Calculated properties

FeCoP₄ [No. 10] by r2SCAN → net magnetic moment per formula unit 0.00 μB
Mn2RhPt [I4/mmm] by r2SCAN → net magnetic moment per formula unit 0.00 μB
cubic barium metastannate by PBE0 → total spin moment 0.00 μB per formula unit
lithium aluminum disulfide [No. 10] by r2SCAN → total spin moment 0.00 μB per formula unit